Formula & Space group & Method & Result \\
\hline
Y2NiS & Cmcm & r2SCAN & volume of the conventional unit cell (Z = 4) 334.1 Å³ \\
Ni$_4$TiMg & F$\bar{4}$3m & SevenNet-l3i5 (machine-learned potential) & cell volume (Z = 4) 303.0 Å³ \\
InAgIrMg & F$\bar{4}$3m & r2SCAN & volume of the unit cell (16 atoms) 272.5 Å³ \\
MgAgZn2 & Cmmm & PBEsol & unit cell volume (Z = 2) 128.5 Å³ \\
PtBa$_2$Te & Fm$\bar{3}$m & r2SCAN & conventional cell volume (16 atoms) 532.2 Å³ \\
Sc$_3$P$_2$ & Pnma & r2SCAN & cell volume V (Z = 4) 378.0 Å³ \\
SnZn$_2$SiP$_4$ & I$\bar{4}$ & HSE06 & conventional cell volume (16 atoms) 333.9 Å³ \\
GaMoMg$_{14}$ & Amm2 & PET-OMat-S (machine-learned potential) & unit cell volume (Z = 2) 671.3 Å³ \\
NpBaLi$_2$F$_8$ & C2 & r2SCAN & cell volume (Z = 2) 337.0 Å³ \\
Al$_4$RhNdSi$_2$ & P4/mmm & PBE & cell volume V 144.8 Å³; number of atoms in the cell 8 \\
NbTaK$_2$O$_6$ & Amm2 & r2SCAN & volume of the conventional unit cell 257.3 Å³; number of atoms in the cell 20 \\
Ag$_4$Y$_4$Se$_3$STe$_4$ & Pm & PBEsol & volume of the unit cell 411.8 Å³; number of formula units Z 1 \\